1. EuO<sub>8</sub>P<sub>2</sub>Rb<sub>3</sub> (P-3m1), Eu-151 Mossbauer data: DFT-r2SCAN isomer shift against EuF3 (Eu) 0.8 mm/s
2. EuCrGeO5 (Pbam), 151Eu Mössbauer spectrum: DFT-r2SCAN isomer shift against EuF3 (Eu) -1.7 mm/s
3. EuMgCdTl (F-43m), 151Eu Mössbauer spectrum: DFT-r2SCAN isomer shift against EuF3 (Eu) -9.0 mm/s, quadrupole coupling (Eu) 0.32 mm/s, field gradient Vzz (Eu) 0.25 ×10²¹ V/m², field gradient's asymmetry (Eu) 0.00
4. EuNaO<sub>6</sub>Ti<sub>2</sub> (Pmn2<sub>1</sub>), Eu-151 Mossbauer data: DFT-r2SCAN isomer shift against EuF3 (Eu) 0.5 mm/s